First-principles data

BaGeF6 (No. 225), fixed BaSnF6 cell by AM05 -> average electronic part of the relative permittivity 1.773, static refractive index n(0) averaged over directions 1.331, signed birefringence (nε − nω) 0.000
Cs3KH3Br (No. 47) by r2SCAN -> average electronic part of the relative permittivity 2.631, static refractive index n(0) averaged over directions 1.622
Ba6In4AsP7 (No. 1) by r2SCAN -> average electronic part of the relative permittivity 8.517, static refractive index n(0) averaged over directions 2.918
Al2BN2P (No. 44) by EV93 -> average electronic part of the relative permittivity 6.506, static refractive index n(0) averaged over directions 2.551